PtIrI6Br (P312, No. 149); r2SCAN+rVV10; unit cell volume (9 atoms) 325.9 Å³